formula & symmetry & theory & formation energy [eV/atom] \\
\hline
Ag6Mo2O9 & No. 166 & r2SCAN+U & -1.00 \\
Y2Pd2Ge & No. 71 & MACE-MPA-0 (machine-learned potential) & -0.88 \\
Zr6Cr3Ir2Pt & No. 65 & SevenNet-0 (machine-learned potential) & -0.49 \\
LuMnGe2 & No. 65 & r2SCAN & -0.55 \\
SrGe4Se4S & Immm & r2SCAN & -0.54 \\
Ta2W2Nb & No. 107 & PBEsol & -0.08 \\
Ga2SeTe2 & Imm2 & HSE06 & -0.51 \\
ThSe2 & No. 62 & r2SCAN+rVV10 & -2.04 \\